amorphous Ge21Si15Se64 by r²SCAN+D3 (remark: a learned potential made the glass) => formation energy E$_f$ -0.283 eV atom⁻¹
amorphous Si49Y42Al9 oxynitride with 10% N by r2SCAN meta-GGA (remark: a learned potential made the glass) => formation energy E$_f$ -3.103 eV atom⁻¹
Ga$_{0.11}$Si$_{0.05}$Se$_{0.252}$S$_{0.588}$ glass by r²SCAN+D3 (remark: a learned potential made the glass) => formation energy E$_f$ -0.181 eV atom⁻¹